AlGeSr in P-6m2, no. 187 | r²SCAN | unit-cell volume (3 atoms) 76.41 Å³
HfMo2S8 in P-3m1, no. 164 | HSE06+D3 | cell volume 288.0 Å³ | number of formula units Z 1
InRbSe2 in I4/mcm, no. 140 | r2SCAN+rVV10 | conventional cell volume (16 atoms) 477.0 Å³
Ca2Li2S6U in C2/m, no. 12 | r²SCAN | unit cell volume (22 atoms) 506.7 Å³
CrMgRu2Zn in Pmmn, no. 59 | GGA-PBEsol | unit-cell volume 276.6 Å³ | number of atoms in the cell 20 | volume per atom 13.83 Å³
Na2Zn3Ge3P4S4 in P-4 | HSE | unit cell volume (16 atoms) 350.7 Å³
AgCdO4V in I-4, no. 82 | r²SCAN | volume of the unit cell (Z = 2) 236.2 Å³
hydrophilite (CaCl2) | r²SCAN | cell volume (6 atoms) 168.4 Å³
Cu in Im-3m | GFN1-xTB (tight binding) | cell volume V 28.18 Å³ | number of atoms in the cell 2
CsTlOF2 in Cmcm | HSE | unit cell volume 465.4 Å³ | number of formula units Z 4
Ca2SnGe in Amm2 | PET-OMat-S (machine-learned potential) | unit cell volume (8 atoms) 224.5 Å³
MnFe2Ga3 in Cmmm | MACE-MPA-0 (machine-learned potential) | cell volume V 159.1 Å³ | number of formula units Z 2 | volume per atom 13.26 Å³
Ba2NiO4Sr in C2/c, no. 15 | PET-OMat-S (machine-learned potential) | cell volume (32 atoms) 581.1 Å³ | volume per atom 18.16 Å³
AgZnVO4 in I-4 | HSE | unit cell volume 219.9 Å³ | number of formula units Z 2 | volume per atom 15.71 Å³
CsF2Na in P4/mmm, no. 123 | LDA | unit cell volume 80.65 Å³ | number of formula units Z 1 | volume per atom 20.16 Å³
stannite-type Ag2GeS4Zn | GGA-PBEsol | cell volume V (16 atoms) 333.7 Å³ | volume per atom 20.85 Å³
AlAs4In3 in Pmm2, no. 25 | GGA-PBEsol | volume of the conventional unit cell 213.5 Å³ | number of formula units Z 1
CuCd2AlSe4 in I-4 | B3PW91 | volume of the conventional unit cell 406.3 Å³ | number of formula units Z 2 | volume per atom 25.39 Å³
Ba2HfSe6Sn in P-3m1, no. 164 | GGA-PBEsol | cell volume 275.0 Å³ | number of formula units Z 1 | volume per atom 27.50 Å³
ordered Sn0.5Si0.5O2 in C2, no. 5 | MACE-MPA-0 (machine-learned potential) | unit cell volume 445.4 Å³ | number of atoms in the cell 24 | volume per atom 18.56 Å³
CaInSe2 in P4/mmm, no. 123 | GGA-PBEsol | unit-cell volume (Z = 1) 100.5 Å³
BaSrCu2TeSeF2 in P4/nmm | HSE | cell volume V 333.8 Å³ | number of formula units Z 2
NiPt2Si3Ti3 in Imm2, no. 44 | r2SCAN+rVV10 | conventional cell volume (Z = 2) 285.7 Å³
Cl6Li2Zr in P-31m, no. 162 | r2SCAN+rVV10 | cell volume V (Z = 1) 192.0 Å³ | volume per atom 21.33 Å³